Simulation summary

- trigonal Ba$_{3}$MgGe$_{2}$O$_{8}$ (P$\bar{3}$m1): r²SCAN electron effective mass m$_{n}$* (density of states) 0.40 m0, conduction-band effective DOS at 300 K 6.4e+18 cm^-3, spacing of the two lowest CBs 0.92 eV, effective hole mass 5.2 m0, m*$_{DOS}$,h 7.5 m0, N$_{V}$ (300 K) 5.1e+20 cm^-3
- cubic RuNiPtTi (F$\bar{4}$3m): DFT-LDA electronic density of states near the Fermi level (within about 0.2 eV) 1.560 states/eV per atom, mean carrier speed at the Fermi energy 1.718 10⁵ m/s, near-E$_{F}$ spin polarization -0.46 %, largest atomic spin magnetic moment 0.330 Bohr magnetons
- Ba2P2O7 (Amm2): r²SCAN shifted to the HSE06 gap long-wavelength limit of the optical refractive index n$_{∞}$ 1.62, high-frequency relative permittivity 2.62, 589 nm refractive index 1.63, long-wavelength birefringence 0.011, birefringence (λ = 589 nm) 0.011, Abbe value 73
- monoclinic CdZn$_{4}$O$_{5}$ (C2/m): DD-RSH-CAM computed band gap 3.23 eV
- monoclinic Cu$_{2}$(PO$_{4}$)F (C2/c): r²SCAN formation energy -1.71 eV atom⁻¹
- monoclinic Ti$_{2}$Ir$_{2}$BiAs (Pm), N$_{As}$ center, Wyckoff site 1a, x = 0.99, y = 0, z = 0.51: r²SCAN with HSE06 band edges (remark: further charges may be stable) unpaired electron count at charge 0 0.00, unpaired electron count at charge -1 1, unpaired electron count at charge -2 0.00, unpaired electron count at charge -3 1
- tetragonal CaPdGaGe$_{2}$ (I$\bar{4}$m2): r²SCAN density of states at the Fermi level 0.26 per eV per atom
- monoclinic VOF$_{3}$ (vanadium trifluoride oxide) (Cm): r²SCAN+rVV10 electron mass 11° off the a-axis 17 m0, m$_{e}$* along b 45 m0
- monoclinic Cu$_{2}$In$_{3}$Bi$_{2}$ (C2/m), lattice fixed to that of Cu$_{2}$In$_{3}$Sn$_{2}$: optB88-vdW computed band gap 0.00 eV
- monoclinic Ac$_{3}$Cu$_{2}$RuO$_{9}$ (C2/m): r²SCAN+U computed band gap including spin-orbit coupling 0.05 eV
- CsHgNiCl6 (C2): r²SCAN+U+rVV10 electron effective mass m$_{n}$* (density of states) 9.4 m0, conduction-band effective DOS at 300 K 7.2e+20 cm^-3, energy difference from the first conduction band to the next with the same spin 2.98 eV, effective hole mass 14 m0, m*$_{DOS}$,h 14 m0, N$_{V}$ (300 K) 1.3e+21 cm^-3
- Mn2Rh5SiB2 (P4/mbm): r²SCAN occupation n_2p per B atom 2.4, B 2p-band center vs. E$_{F}$ (occupied states) -5.07 eV